First-principles data

Ag₅YbBa₂S₆ (C2/m); r²SCAN; magnitude of the spin contribution to the ytterbium magnetic moment in the presence of SOC 0.52 μB; net spin magnetisation including spin-orbit coupling 0.65 μB per formula unit
Ir₂RuHf₃ (Cmmm); r²SCAN; total magnetic moment per atom 0.1 μB per atom
C₈H₈N₄O₂ (P1̄); r²SCAN+rVV10; conduction-band effective mass 4.30 m₀
cinnabar (mercury sulfide), Pb atom occupying a Hg lattice site, 1/12 substitution; DFT-LDA (remark: doubtful: it includes the strain energy of another functional's geometry); substitution energy -0.4 eV